DFT results

crystal & symmetry & functional & result \\
\hline
Ni6 Pd1 Pt1 & Cm & GGA-PBEsol & unit cell volume 557.0 Å³; number of atoms in the cell 48 \\
Ba2 Ga1 Ir1 O6 & Fm$\bar{3}$m & r²SCAN & cell volume V 510.4 Å³; number of atoms in the cell 40 \\
La4Po3Te & Pm-3m & GGA-PBEsol & volume of the unit cell (Z = 1) 275.3 Å³ \\
Ru5 Sc3 Si2 & P4/mbm & r²SCAN & unit-cell volume (20 atoms) 308.4 Å³ \\
Au3 Mg1 & P6$_3$/mmc & GGA-PBE & unit-cell volume (Z = 2) 142.3 Å³; volume per atom 17.79 Å³ \\
Al5 Co2 Cu1 Pt1 Ru1 & Cm & GGA-PBEsol & cell volume 275.6 Å³; number of formula units Z 2 \\
HfRhPdCu & Pmmm & r²SCAN & cell volume (4 atoms) 59.27 Å³ \\
Hg1 Pb3 S5 Sn1 & R3m & PET-OMat-S (machine-learned potential) & volume of the conventional unit cell (hexagonal axes) 765.4 Å³; number of atoms in the cell 30 \\